Computed values

crystal; space group; theory; remark; result
Ag1 O2; P42/mnm; CHGNet 0.3.0 (machine-learned potential); doubtful: it relaxed to a cell whose proportions differ from the given one's by over 8%; "volume of the conventional unit cell 108.6 Å³; number of atoms in the cell 6"
As1 N1 O1 Si2; P21; DFT-PBEsol; -; "volume of the conventional unit cell 154.8 Å³; number of formula units Z 2"
Co2 Ni1 Si6; Cmcm; DFT-PBEsol; -; "volume of the conventional unit cell 457.3 Å³; number of formula units Z 4; volume per atom 12.70 Å³"
Au1 Bi1 Sn1; P3m1; DFT-HSE06; -; "volume of the conventional unit cell 80.54 Å³; number of formula units Z 1"
Cu1 Ga1 Zn6; P4/mmm; DFT-r2SCAN; -; "volume of the conventional unit cell 113.1 Å³; number of formula units Z 1"
orthorhombic platinum silicide; -; DFT-r2SCAN; -; "volume of the conventional unit cell 120.6 Å³; number of formula units Z 4; volume per atom 15.08 Å³"
Cd2 S3 Zn1; Cm; DFT-r2SCAN; -; volume of the conventional unit cell (Z = 2) 279.7 Å³
Ba1 Ir1 Ni1 O6 Sr1; F-43m; AM05; -; "volume of the conventional unit cell 493.8 Å³; number of formula units Z 4; volume per atom 12.35 Å³"
ordered Ba0.75Sr0.25Si2; P-3m1; PET-MAD-S 1.6 (machine-learned potential); -; volume of the conventional unit cell (12 atoms) 299.6 Å³
SrLa8Ir5; C2/m; DFT-r2SCAN; -; volume of the conventional unit cell (Z = 2) 945.8 Å³
Ba2 O6 Sn1 Ti1; P4/mmm; WC; -; "volume of the conventional unit cell (Z = 1) 133.7 Å³; volume per atom 13.37 Å³"
Al4 Nb1 Rh2 Ru4 Ti1; C2/m; MS-PBEl; -; "volume of the conventional unit cell (24 atoms) 335.1 Å³; volume per atom 13.96 Å³"
C8 Nb1 Si2 Ti4 W1; Pm; DFT-PBEsol; -; volume of the conventional unit cell (Z = 1) 196.5 Å³
C1 N3 Ti2 W2; Pmm2; DFT-PBEsol; -; volume of the conventional unit cell (8 atoms) 79.68 Å³
K2PtCl6-type rubidium hexachlorotitanate; -; DFT-r2SCAN; -; "volume of the conventional unit cell (36 atoms) 993.8 Å³; volume per atom 27.61 Å³"
Ag1 Cu1 Ge1 Hg1 Se4; Ama2; CHGNet 0.3.0 (machine-learned potential); -; "volume of the conventional unit cell (Z = 4) 826.8 Å³; volume per atom 25.84 Å³"
CuGe2Se4; P-42m; r2SCAN+rVV10; -; "volume of the conventional unit cell 167.0 Å³; number of atoms in the cell 7"
cubic aluminum nitride; F-43m; MACE-MPA-0 (machine-learned potential); -; volume of the conventional unit cell (Z = 4) 85.68 Å³
As2 In3 Sb1; P3m1; SevenNet-l3i5 (machine-learned potential); -; volume of the conventional unit cell (Z = 1) 191.8 Å³
Cu1 Ti1; P-6m2; DFT-PBE; -; "volume of the conventional unit cell 29.01 Å³; number of atoms in the cell 2; volume per atom 14.51 Å³"
PbS; P-6m2; DFT-r2SCAN; -; volume of the conventional unit cell (6 atoms) 160.8 Å³
Nb1 Ni3; P63/mmc; DFT-r2SCAN; -; "volume of the conventional unit cell 96.25 Å³; number of formula units Z 2; volume per atom 12.03 Å³"
Cd1 Pt1 Si1; F-43m; DFT-r2SCAN; -; "volume of the conventional unit cell 225.0 Å³; number of formula units Z 4"
Cd1 Pb1 Se2; P4mm; rVV10; -; volume of the conventional unit cell (4 atoms) 115.8 Å³